| Crystal | Space group | Case | Method | Remark | Percentage of magnetic-ion-derived states at the poorer edge of the DMFT gap Eg, reported as 0 if Eg is zero or set by a wide band [%] | Electronic heat capacity coefficient by DMFT [mJ/(mol K²)] | experimental value |
|---|---|---|---|---|---|---|---|
| Ti3GaC2 MAX phase | - | - | PBEsol+DMFT at 600 K with a fixed double counting | - | 0.00 | 4.926 | - |
| Co2Zn11 | I-43m | - | PBEsol+DMFT at 600 K with a fixed double counting | - | 0.00 | 17.0 | - |
| SrNi5Si3 | Cmcm | double counting: fixed, bands: pbesol, kelvin: 600 | PBEsol+DMFT at 600 K with a fixed double counting | - | 0.00 | 11.7 | - |
| TiTa15Fe32Al16 | Im-3m | double counting: fixed, bands: r2scan, kelvin: 600 | r2SCAN+DMFT at 600 K with a fixed double counting | - | 0.00 | 32 | - |
| Cr5B3 | I4/mcm | - | r2SCAN+DMFT at 600 K with a fixed double counting | - | 0.00 | 15.52 | - |
| Ti3Mn2FeN | F-43m | double counting: fixed, bands: pbesol, kelvin: 600 | PBEsol+DMFT at 600 K with a fixed double counting | - | 0.00 | 34.3 | - |
| Cr3Ni2C | P4132 | double counting: fixed, bands: r2scan, kelvin: 600 | r2SCAN+DMFT at 600 K with a fixed double counting | - | 0.00 | 24 | - |
| Mo2Si | I4/mcm | - | r2SCAN+DMFT at 600 K with a fixed double counting | - | 0.00 | 5.52 | - |
| Mg3Co2 | P4132 | double counting: fixed, bands: pbesol, kelvin: 600 | PBEsol+DMFT at 600 K with a fixed double counting | - | 0.00 | 38.0 | - |
| NiVTe2 | Pmna | double counting: fixed, bands: pbesol, kelvin: 600 | PBEsol+DMFT at 600 K with a fixed double counting | - | 0.00 | 9.2 | - |
| Ti4TaB6 | Cmmm | - | r2SCAN+DMFT at 600 K with a fixed double counting | - | 0.00 | 11.7 | - |
| Nb2CoB2 | Immm | - | PBEsol+DMFT at 600 K with a fixed double counting | - | 0.00 | 10.15 | - |
| PrCo2Al8 | Pbam | - | r2SCAN+DMFT at 600 K with a fixed double counting | 4f levels left out | 0.00 | 11 | - |
| TiFeZn2 | F-43m | double counting: fixed, bands: r2scan, kelvin: 600 | r2SCAN+DMFT at 600 K with a fixed double counting | - | 0.00 | 18.8 | - |
| TiVZn4 | F-43m | double counting: fixed, bands: r2scan, kelvin: 600 | r2SCAN+DMFT at 600 K with a fixed double counting | - | 0.00 | 27.0 | - |
| Ta2GaN | P63/mmc | - | r2SCAN+DMFT at 600 K with a fixed double counting | - | 0.00 | 3.04 | - |
| Ti3SnN | Pm-3m | double counting: fixed, bands: pbesol, kelvin: 600 | PBEsol+DMFT at 600 K with a fixed double counting | - | 0.00 | 43.25 | - |
| FeAlSi | Fdd2 | - | PBEsol+DMFT at 600 K with a fixed double counting | - | 0.00 | 13.8 | - |
| cubic titanium carbide (TiC) | - | - | PBEsol+DMFT at 600 K with a fixed double counting | - | 0.00 | 0.668 | Sommerfeld coefficient = 0.51 mJ/(mol K²) (B1 (NaCl type)) |
| Ti3V2Mn3 | Immm | - | r2SCAN+DMFT at 600 K with a fixed double counting | - | 0.00 | 22.32 | - |
| Sc3MnC4 | Immm | double counting: fixed, bands: pbesol, kelvin: 600 | PBEsol+DMFT at 600 K with a fixed double counting | - | 0.00 | 29.6 | - |
| TiV5Ga2 | R3m | double counting: fixed, bands: pbesol, kelvin: 600 | PBEsol+DMFT at 600 K with a fixed double counting | - | 0.00 | 19.2 | - |
| TiNb5C4 | C2/m | - | PBEsol+DMFT at 600 K with a fixed double counting | - | 0.00 | 12 | - |
| ZrTiWMn3 | P63mc | double counting: fixed, bands: pbesol, kelvin: 600 | PBEsol+DMFT at 600 K with a fixed double counting | - | 0.00 | 45.6 | - |